{"compound": "B4 magnesium selenide", "method": "WC", "computed energy band gap [eV]": 2.55, "experiment": "MgSe (zinc blende, F-43m): band gap = 4.05 eV (300 K)"}
{"compound": "Cu2SnTe3", "space_group": "Cm", "system": "Cm-ordered", "method": "r2SCAN", "computed energy band gap [eV]": 0.00}